At the r2SCAN level, orthorhombic RhY4S3 in No. 65 shows an Im ε_inter at ħω = 0.5 eV of 47, an Im ε_inter at ħω = 0.75 eV of 28, an Im ε_inter at ħω = 1 eV of 14, an Im ε_inter at ħω = 1.25 eV of 8.7, an Im ε_inter at ħω = 1.5 eV of 5.9 and an Im ε_inter at ħω = 2 eV of 5.5. At the r2SCAN level, rhombohedral GaIn2Ag4Ca in No. 166 shows an Im ε_inter at ħω = 0.5 eV of 78, an Im ε_inter at ħω = 0.75 eV of 44, an Im ε_inter at ħω = 1 eV of 34, an Im ε_inter at ħω = 1.25 eV of 34, an Im ε_inter at ħω = 1.5 eV of 32 and an Im ε_inter at ħω = 2 eV of 18.